Formula  Space group  Functional  Result
VInCd2O6  C2/m, #12  DFT (PBEsol)  cell volume V 232.7 Å³; number of atoms in the cell 20
CdInBr3  Pnma  r2SCAN+rVV10  unit-cell volume 589.0 Å³; number of formula units Z 4
omeiite (OsAs2)  Pnnm  DFT (PBE)  cell volume V 104.5 Å³; number of atoms in the cell 6
In4AlPAs4  Imm2  r2SCAN+rVV10  volume of the conventional unit cell (20 atoms) 527.7 Å³
BiCuRb2  Cmcm, #63  SG4  unit cell volume 591.9 Å³; number of atoms in the cell 16; volume per atom 36.99 Å³
RhCsSe2  R-3m, #166  PET-OMat-S (machine-learned potential)  unit cell volume (hexagonal axes) 313.1 Å³; number of atoms in the cell 12
rutile niobium dioxide  P42/mnm, #136  DFT (PBE)  volume of the unit cell 72.04 Å³; number of atoms in the cell 6
Rb5K4Pt2C4I5  C2/m  r2SCAN+rVV10  unit cell volume 1454 Å³; number of atoms in the cell 40
TiCu3  Fm-3m, #225  DFT (PBEsol)  volume of the unit cell (Z = 4) 199.4 Å³
Nb2TaSi3C6  P3m1, #156  DFT (r2SCAN)  unit cell volume 146.9 Å³; number of formula units Z 1
Mg3TaPd4  P4/mmm  DFT (PBEsol)  cell volume (Z = 1) 124.3 Å³; volume per atom 15.53 Å³
Os2GeSi2  Pbcn, #60  DFT (PBEsol)  conventional cell volume 572.8 Å³; number of formula units Z 8